With DFT-r2SCAN, we obtain for KFeScS3 (P21/m) a NN Fe–S separation of 2.28 Å, a NN Sc–S separation of 2.53 Å and a NN K–S separation of 3.16 Å. Calculations on orthorhombic La$_5$PtAg$_2$ (Pbam, no. 55) with DFT-r2SCAN yield a NN La–Pt separation of 2.81 Å and a NN La–Ag separation of 3.13 Å.